When Sc₂B₃N₅ [Imm2] is calculated with r2SCAN+SOC, the conventional cell volume (Z = 2) is 164.9 Å³.
When Sn₅Se₄Te [I4/mmm] is calculated with r2SCAN meta-GGA, the conventional cell volume is 566.7 Å³, the number of formula units Z is 2 and the volume per atom is 28.33 Å³.
When GePb₂Te₃ [P-3m1] is calculated with optB88-vdW, the conventional cell volume (Z = 1) is 195.3 Å³.
When ordered In₀.₅Ga₀.₅Bi [C2/m] is calculated with DFT (PBEsol), the conventional cell volume is 434.0 Å³ and the number of atoms in the cell is 16.
We ran DFT (PBEsol) on Sn₆Si₅C [Cm] and found that its conventional cell volume is 592.4 Å³ and its number of atoms in the cell is 24.
When AgCu₃ [Cmmm] is calculated with DFT-LDA, the conventional cell volume is 98.87 Å³ and the number of formula units Z is 2.
When ZrMnCoP₂ [I-4m2] is calculated with r2SCAN meta-GGA, the conventional cell volume (10 atoms) is 127.7 Å³.
When Ac₅Sn₂O₁₂ [C2/m] is calculated with r2SCAN meta-GGA, the conventional cell volume (Z = 2) is 655.5 Å³ and the volume per atom is 17.25 Å³.
We ran r2SCAN meta-GGA on ScCo [Pm-3m] and found that its conventional cell volume is 30.88 Å³, its number of atoms in the cell is 2 and its volume per atom is 15.44 Å³.
When ZrNbC [Pnma] is calculated with DFT (PBEsol), the conventional cell volume (Z = 4) is 182.2 Å³.
When Pd₃CuIn₂ [P4/mmm] is calculated with LAK, the conventional cell volume is 103.7 Å³ and the number of formula units Z is 1.
When LaCoSi [P4/nmm] is calculated with TM, the conventional cell volume (6 atoms) is 115.8 Å³ and the volume per atom is 19.30 Å³.
We ran DFT (PBEsol) on SnPb₃Se₂Te₂ [Imm2] and found that its conventional cell volume (Z = 2) is 484.8 Å³.
We ran DFT (PBEsol) on MgC2 [P42/mnm] and found that its conventional cell volume is 75.49 Å³ and its number of formula units Z is 2.
When Zn₄Hg₂SeSTe₄ [C2] is calculated with PET-OMat-S (machine-learned potential), the conventional cell volume (24 atoms) is 700.4 Å³ and the volume per atom is 29.18 Å³.
When Cu₄TiPbS₄Se₂ [Cm] is calculated with r2SCAN meta-GGA, the conventional cell volume is 498.2 Å³, the number of atoms in the cell is 24 and the volume per atom is 20.76 Å³.
We ran MACE-MPA-0 (machine-learned potential) on LaTi₂CoIr [Cmcm] and found that its conventional cell volume is 380.0 Å³, its number of formula units Z is 4 and its volume per atom is 19.00 Å³.
When LaPdCu₂ [R3m] is calculated with SevenNet-l3i5 (machine-learned potential), the conventional cell volume (hexagonal axes) is 231.9 Å³ and the number of formula units Z is 3.
When Ru₄Ir [Cm] is calculated with DFT (PBEsol), the conventional cell volume (Z = 4) is 269.3 Å³ and the volume per atom is 13.46 Å³.
We ran PET-OMAD-S (machine-learned potential) on PbS [F-43m] and found that its conventional cell volume is 278.3 Å³ and its number of atoms in the cell is 8.
We ran r2SCAN+U on CuV₂(PO₄)₃ [C2] and found that its conventional cell volume (Z = 4) is 882.7 Å³.
We ran r2SCAN meta-GGA on CuPtAsSe2 [Cmc21] and found that its conventional cell volume (20 atoms) is 389.4 Å³.
When C28H14Cl2N4 [P-1] is calculated with r2SCAN+D3(BJ), the conventional cell volume (48 atoms) is 509.9 Å³ and the volume per atom is 10.62 Å³.
We ran SCAN on AuAg [Pm-3m] and found that its conventional cell volume (2 atoms) is 34.34 Å³ and its volume per atom is 17.17 Å³.
We ran r2SCAN+D3(BJ) on C₈H₁₆N₂O₈S₂ [P-1] and found that its conventional cell volume (Z = 1) is 319.1 Å³.
We ran r2SCAN+rVV10 on K₂IrBr₄Cl₂ [C2/m] and found that its conventional cell volume is 500.4 Å³ and its number of formula units Z is 2.
We ran r2SCAN meta-GGA on Sc₈Ru₂ZnCu [I4/mmm] and found that its conventional cell volume (Z = 2) is 486.3 Å³.
We ran r2SCAN meta-GGA on MgAgAs-type ErNiSb and found that its conventional cell volume is 247.1 Å³ and its number of atoms in the cell is 12.
When Cs₄BiZnCl₃ [P3m1] is calculated with r2SCAN+rVV10, the conventional cell volume is 360.1 Å³ and the number of formula units Z is 1.
When Ca₂BiNbO₆ [R-3] is calculated with r2SCAN meta-GGA, the conventional cell volume (hexagonal axes, 30 atoms) is 421.9 Å³.
When Re₂SSeTe₂ [R3m] is calculated with r2SCAN+D3(BJ), the conventional cell volume (hexagonal axes) is 385.7 Å³ and the number of formula units Z is 3.
We ran HSE06+D3 on NaTlO [R-3m] and found that its conventional cell volume (hexagonal axes) is 333.6 Å³, its number of formula units Z is 6 and its volume per atom is 18.53 Å³.